r2SCAN gives Mn2NiPd6 (Fmmm) a total magnetic moment per atom of 0.00 μB per atom.
r2SCAN+U gives ZnCoP2O7 (P21/c) a total magnetic moment per atom of 0.00 μB per atom.
r2SCAN gives orthorhombic ordered Mg₀.₂₅Zn₀.₇₅O (Pmc2₁, #26) a total magnetic moment per atom of 0.00 μB per atom.
r2SCAN predicts that Li5GaF8 (Cmmm) has a total magnetic moment per atom of 0.00 μB per atom.
r2SCAN gives hexagonal Be₃IrMn₂ (P6₃/mmc, #194) a total magnetic moment per atom of 0.00 μB per atom.
r2SCAN predicts that rhombohedral Cu₉YZr₂ (R3̄m, #166) has a total magnetic moment per atom of 0.00 μB per atom.
r2SCAN+rVV10 gives 2H-LiNbS₂ a total magnetic moment per atom of 0.00 μB per atom.
LDA predicts that monoclinic CrCu₅ (C2/m, #12) has a total magnetic moment per atom of 0.00 μB per atom.
PBEsol gives tetragonal perovskite O₃RuSr (I4/mcm, #140) (biaxially strained by +0.5% in the (110) plane) a total magnetic moment per atom of 0.33 μB per atom. In experiments on unstrained O3RuSr (GdFeO3-type orthorhombic perovskite, Pnma), the saturation moment per atom is 0.32 μB (approximate).
PBEsol gives rhombohedral F₆FePb (R3̄, #148) (same cell size and shape as FeSnF₆) a total magnetic moment per atom of 0.25 μB per atom.
r2SCAN gives Sr2Ca3O5 (P-3m1) a total magnetic moment per atom of 0.00 μB per atom.
r2SCAN predicts that rhombohedral Hf₂Mn₉Ta (R3̄m, #166) has a total magnetic moment per atom of 0.00 μB per atom.
optB86b-vdW gives trigonal AgSe₂Tl (P3̄1m, #162) a total magnetic moment per atom of 0.00 μB per atom.
r2SCANh gives trigonal Mg₂O₃V (P3̄m1, #164) a total magnetic moment per atom of 0.00 μB per atom.
r2SCAN+U predicts that rhombohedral O₁₂Rb₃U₄ (R3̄m, #166) has a total magnetic moment per atom of 0.00 μB per atom.
r2SCAN+rVV10 predicts that CuHgCdAlTe4 (I-4) has a total magnetic moment per atom of 0.00 μB per atom.
r2SCAN gives orthorhombic Rb₃Te (Pnma, #62) (remark: the magnetic order is undecided) a total magnetic moment per atom of 0.18 μB per atom.
r2SCAN gives hexagonal AgNaO₈Sc₂Zn₄ (P6₃/mmc, #194) a total magnetic moment per atom of 0.00 μB per atom.
HSEsol predicts that triclinic Cd₈Hg₃S₁₂Zn (P1, #1) has a total magnetic moment per atom of 0.00 μB per atom.
r2SCAN predicts that Ba3YIn2O6 (P-3m1) has a total magnetic moment per atom of 0.00 μB per atom.
r2SCAN gives Cu3O2(AsO4) (Cmc21) a total magnetic moment per atom of 0.00 μB per atom.
r2SCAN predicts that NbMnB4 (Pbam) has a total magnetic moment per atom of 0.00 μB per atom.
r2SCAN+rVV10 gives orthorhombic Ni₂Te (Cmcm, #63) (remark: the magnetic order is undecided) a total magnetic moment per atom of 0.00 μB per atom.
r2SCAN predicts that rhombohedral Co₉Mg₂Y (R3̄m, #166) has a total magnetic moment per atom of 1.19 μB per atom.
vdW-DF3-opt2 predicts that tetragonal BBaOs (P4/nmm, #129) has a total magnetic moment per atom of 0.00 μB per atom.
r2SCAN gives the (110) face of Heusler Co₂SiTi (6.0 Å thick film) a total magnetic moment per atom of 0.25 μB per atom.
r2SCAN predicts that monoclinic Cr₂MnSSe₃ (Cm, #8) has a total magnetic moment per atom of 0.00 μB per atom.
r2SCAN+rVV10 predicts that LaEuBr4 (C2/c) has a total magnetic moment per atom of 1.17 μB per atom.
r2SCAN+U gives monoclinic CsF₆Fe₂ (C2/m, #12) a total magnetic moment per atom of 0.00 μB per atom.
r2SCAN predicts that trigonal CDy₂N₂O₂ (P3̄m1, #164) has a total magnetic moment per atom of 1.43 μB per atom.
r2SCAN gives NaSr3IrO6 (R-3c) a total magnetic moment per atom of 0.00 μB per atom.
r2SCAN gives orthorhombic CuPtRuTi (Pmmm, #47) a total magnetic moment per atom of 0.12 μB per atom.